Q: What does PET-OMat-S (machine-learned potential) give for tetragonal ZrOS (space group P4/nmm)?
A: The volume of the unit cell is 83.66 Å³, the number of atoms in the cell is 6 and the volume per atom is 13.94 Å³.

Task: estimate the r2SCAN+rVV10 result for FeMn2CoAl2 (space group I4/mmm).
Answer: unit cell volume 306.6 Å³ and number of formula units Z 4

Task: estimate the DFT-r2SCAN result for SrMn2P2 (space group P-3m1) (remark: doubtful: it relaxed to a cell whose proportions differ from the given one's by over 8%).
Answer: volume of the conventional unit cell (Z = 1) 110.6 Å³ and volume per atom 22.13 Å³

Q: What does MACE-MPA-0 (machine-learned potential) give for HfSiO4 (space group Cmmm)?
A: The unit-cell volume (12 atoms) is 122.3 Å³ and the volume per atom is 10.19 Å³.

Q: What does DFT-r2SCAN give for Ti2N2ICl (space group Pmmn)?
A: The cell volume V is 233.5 Å³ and the number of atoms in the cell is 12.

Q: What does r2SCAN-L give for MgAl3Sc2Cd2 (space group Immm)?
A: The conventional cell volume (16 atoms) is 307.2 Å³.

Q: What does MACE-MPA-0 (machine-learned potential) give for β-GeTe?
A: The unit cell volume (Z = 4) is 217.0 Å³.

Q: What does DFT-r2SCAN give for LuSb3F12 (space group Cm)?
A: The unit cell volume (Z = 2) is 477.1 Å³.

Q: What does MACE-MPA-0 (machine-learned potential) give for HfZr2MoC2N2 (space group Cm)?
A: The volume of the unit cell is 195.7 Å³ and the number of formula units Z is 2.

Q: What does DFT-PBEsol give for Sc4ZrZn (space group P4/mmm)?
A: The cell volume (Z = 1) is 129.6 Å³.

Q: What does r2SCAN+rVV10 give for SrO2 (space group Pnma)?
A: The cell volume V (Z = 4) is 178.2 Å³.

Q: What does vdW-DF2 give for LuCo3 (space group R-3m)?
A: The cell volume V (hexagonal axes, 36 atoms) is 540.7 Å³ and the volume per atom is 15.02 Å³.